Calculated properties

With r2SCAN+U+rVV10, we obtain for Li4MoBr6F (F-43m) a zz component of the Li electric-field-gradient tensor in its principal axis system of -0.099 ×10²¹ V/m², a η of the EFG at Li of 0.00, a size of the Li NMR quadrupolar coupling CQ of 0.096 MHz, a highest NQR transition frequency for Li of 0.048 MHz, a zz component of the Mo electric-field-gradient tensor in its principal axis system of 0.00 ×10²¹ V/m² and a zz component of the Br electric-field-gradient tensor in its principal axis system of 22.4 ×10²¹ V/m².

Calculations on hexagonal YPd2In (P63/mmc) with r2SCAN meta-GGA yield a zz component of the In electric-field-gradient tensor in its principal axis system of 17.5 ×10²¹ V/m², a η of the EFG at In of 0.00, a size of the In NMR quadrupolar coupling CQ of 326 MHz and a highest NQR transition frequency for In of 54.4 MHz.

With r2SCAN+rVV10, we obtain for triclinic C5H5O3N (P-1) a zz component of the N electric-field-gradient tensor in its principal axis system of 11.3 ×10²¹ V/m², a η of the EFG at N of 0.83, a size of the N NMR quadrupolar coupling CQ of 5.58 MHz and a highest NQR transition frequency for N of 5.34 MHz.

Calculations on monoclinic La2CoSnO6 (P21/c) with r2SCAN+U yield a zz component of the La electric-field-gradient tensor in its principal axis system of -12.2 ×10²¹ V/m², a η of the EFG at La of 0.15, a size of the La NMR quadrupolar coupling CQ of 60.9 MHz, a highest NQR transition frequency for La of 13.0 MHz, a zz component of the Co electric-field-gradient tensor in its principal axis system of 9.87 ×10²¹ V/m² and a η of the EFG at Co of 0.29.

Calculations on cubic Laves phase CeNi2 with r2SCAN meta-GGA yield a zz component of the Ce electric-field-gradient tensor in its principal axis system of 0.00 ×10²¹ V/m², a zz component of the Ni electric-field-gradient tensor in its principal axis system of -3.17 ×10²¹ V/m², a η of the EFG at Ni of 0.00, a size of the Ni NMR quadrupolar coupling CQ of 12.4 MHz and a highest NQR transition frequency for Ni of 6.20 MHz.

Calculations on orthorhombic Ta3WRu (Cmcm) with r2SCAN meta-GGA yield a zz component of the W electric-field-gradient tensor in its principal axis system of -6.71 ×10²¹ V/m², a η of the EFG at W of 0.27, a zz component of the Ru electric-field-gradient tensor in its principal axis system of 1.78 ×10²¹ V/m², a η of the EFG at Ru of 0.70, a size of the Ru NMR quadrupolar coupling CQ of 19.8 MHz and a highest NQR transition frequency for Ru of 5.50 MHz.

Calculations on tetragonal HfRhIrAl (I-4m2) with r2SCAN meta-GGA yield a zz component of the Al electric-field-gradient tensor in its principal axis system of 0.23 ×10²¹ V/m², a η of the EFG at Al of 0.00, a size of the Al NMR quadrupolar coupling CQ of 0.799 MHz and a highest NQR transition frequency for Al of 0.240 MHz.

Calculations on BaLaMg2Rh (P4/mmm) with r2SCAN meta-GGA yield a zz component of the Ba electric-field-gradient tensor in its principal axis system of -2.39 ×10²¹ V/m², a η of the EFG at Ba of 0.00, a size of the Ba NMR quadrupolar coupling CQ of 13.6 MHz, a highest NQR transition frequency for Ba of 6.82 MHz, a zz component of the La electric-field-gradient tensor in its principal axis system of -5.96 ×10²¹ V/m² and a η of the EFG at La of 0.00.

Calculations on orthorhombic Mg8Ag2Al (Imm2) with r2SCAN meta-GGA yield a zz component of the Ag electric-field-gradient tensor in its principal axis system of 2.63 ×10²¹ V/m², a η of the EFG at Ag of 0.44, a zz component of the Al electric-field-gradient tensor in its principal axis system of -0.51 ×10²¹ V/m², a η of the EFG at Al of 0.29, a size of the Al NMR quadrupolar coupling CQ of 1.81 MHz and a highest NQR transition frequency for Al of 0.534 MHz.

With r2SCAN meta-GGA, we obtain for orthorhombic BaCaAu3 (Cmcm) a zz component of the Ba electric-field-gradient tensor in its principal axis system of -1.77 ×10²¹ V/m², a η of the EFG at Ba of 0.56, a size of the Ba NMR quadrupolar coupling CQ of 10.1 MHz, a highest NQR transition frequency for Ba of 5.30 MHz, a zz component of the Ca electric-field-gradient tensor in its principal axis system of 0.78 ×10²¹ V/m² and a η of the EFG at Ca of 0.17.

With r2SCAN+rVV10, we obtain for NbV2Se6 (C2/m) a zz component of the Nb electric-field-gradient tensor in its principal axis system of -7.05 ×10²¹ V/m², a η of the EFG at Nb of 0.05, a size of the Nb NMR quadrupolar coupling CQ of 54.6 MHz, a highest NQR transition frequency for Nb of 9.09 MHz, a zz component of the V electric-field-gradient tensor in its principal axis system of -2.97 ×10²¹ V/m² and a η of the EFG at V of 0.85.

Calculations on rhombohedral Rb4CaBr6 (R-3c) with r2SCAN+rVV10 yield a zz component of the Ca electric-field-gradient tensor in its principal axis system of -0.048 ×10²¹ V/m², a η of the EFG at Ca of 0.00, a size of the Ca NMR quadrupolar coupling CQ of 0.047 MHz, a highest NQR transition frequency for Ca of 0.010 MHz, a zz component of the Br electric-field-gradient tensor in its principal axis system of 4.14 ×10²¹ V/m² and a η of the EFG at Br of 0.62.

With r2SCAN+U, we obtain for monoclinic MgMnP4O12 (C2/c) a zz component of the Mg electric-field-gradient tensor in its principal axis system of 0.65 ×10²¹ V/m², a η of the EFG at Mg of 0.09, a size of the Mg NMR quadrupolar coupling CQ of 3.14 MHz, a highest NQR transition frequency for Mg of 0.941 MHz, a zz component of the Mn electric-field-gradient tensor in its principal axis system of 3.24 ×10²¹ V/m² and a η of the EFG at Mn of 0.78.

With r2SCAN+rVV10, we obtain for Mg4Se3S (Pmn21) a zz component of the S electric-field-gradient tensor in its principal axis system of -0.29 ×10²¹ V/m², a η of the EFG at S of 0.76, a size of the S NMR quadrupolar coupling CQ of 0.486 MHz and a highest NQR transition frequency for S of 0.265 MHz.

With r2SCAN meta-GGA, we obtain for Sr3Zn7Al2 (R-3m) a zz component of the Al electric-field-gradient tensor in its principal axis system of -1.35 ×10²¹ V/m², a η of the EFG at Al of 0.00, a size of the Al NMR quadrupolar coupling CQ of 4.79 MHz and a highest NQR transition frequency for Al of 1.44 MHz.

With r2SCAN meta-GGA, we obtain for hexagonal Y3IrGa3Ge2 (P-62m) a zz component of the Y electric-field-gradient tensor in its principal axis system of 2.51 ×10²¹ V/m², a η of the EFG at Y of 0.22, a zz component of the Ga electric-field-gradient tensor in its principal axis system of -10.4 ×10²¹ V/m², a η of the EFG at Ga of 0.30, a size of the Ga NMR quadrupolar coupling CQ of 42.9 MHz and a highest NQR transition frequency for Ga of 21.8 MHz.

With r2SCAN meta-GGA, we obtain for monoclinic Co2Rh5Pt2 (C2/m) a zz component of the Co electric-field-gradient tensor in its principal axis system of 4.26 ×10²¹ V/m², a η of the EFG at Co of 0.49, a size of the Co NMR quadrupolar coupling CQ of 43.3 MHz and a highest NQR transition frequency for Co of 9.04 MHz.

Calculations on hexagonal HfZrCSb (P-6m2) with r2SCAN meta-GGA yield a zz component of the Hf electric-field-gradient tensor in its principal axis system of 6.99 ×10²¹ V/m², a η of the EFG at Hf of 0.00, a size of the Hf NMR quadrupolar coupling CQ of 570 MHz, a highest NQR transition frequency for Hf of 122 MHz, a zz component of the Zr electric-field-gradient tensor in its principal axis system of 2.22 ×10²¹ V/m² and a η of the EFG at Zr of 0.00.

Calculations on Cd3In (Pm-3m) with r2SCAN meta-GGA yield a zz component of the Cd electric-field-gradient tensor in its principal axis system of 0.48 ×10²¹ V/m², a η of the EFG at Cd of 0.00 and a zz component of the In electric-field-gradient tensor in its principal axis system of 0.00 ×10²¹ V/m².

With r2SCAN meta-GGA, we obtain for monoclinic Mg2InAlF8 (C2/m) a zz component of the Mg electric-field-gradient tensor in its principal axis system of -1.33 ×10²¹ V/m², a η of the EFG at Mg of 0.15, a size of the Mg NMR quadrupolar coupling CQ of 6.38 MHz, a highest NQR transition frequency for Mg of 1.91 MHz, a zz component of the In electric-field-gradient tensor in its principal axis system of -5.28 ×10²¹ V/m² and a η of the EFG at In of 0.07.

Calculations on Na2SrCl4 (Cmcm) with r2SCAN+rVV10 yield a zz component of the Na electric-field-gradient tensor in its principal axis system of -0.33 ×10²¹ V/m², a η of the EFG at Na of 0.67, a size of the Na NMR quadrupolar coupling CQ of 0.836 MHz, a highest NQR transition frequency for Na of 0.448 MHz, a zz component of the Sr electric-field-gradient tensor in its principal axis system of 4.30 ×10²¹ V/m² and a η of the EFG at Sr of 0.99.

Calculations on CsLiGd2O4 (Cmcm) with r2SCAN meta-GGA yield a zz component of the Cs electric-field-gradient tensor in its principal axis system of 9.52 ×10²¹ V/m², a η of the EFG at Cs of 0.57, a size of the Cs NMR quadrupolar coupling CQ of 0.790 MHz, a highest NQR transition frequency for Cs of 0.163 MHz, a zz component of the Li electric-field-gradient tensor in its principal axis system of 0.20 ×10²¹ V/m² and a η of the EFG at Li of 0.34.

Calculations on orthorhombic Sr5In2 (Ibam) with r2SCAN meta-GGA yield a zz component of the In electric-field-gradient tensor in its principal axis system of 0.61 ×10²¹ V/m², a η of the EFG at In of 0.63, a size of the In NMR quadrupolar coupling CQ of 11.3 MHz and a highest NQR transition frequency for In of 1.82 MHz.

With r2SCAN meta-GGA, we obtain for Ca2Ir2GaAl3 (Cm) a zz component of the Ga electric-field-gradient tensor in its principal axis system of 9.18 ×10²¹ V/m², a η of the EFG at Ga of 0.06, a size of the Ga NMR quadrupolar coupling CQ of 38.0 MHz and a highest NQR transition frequency for Ga of 19.0 MHz.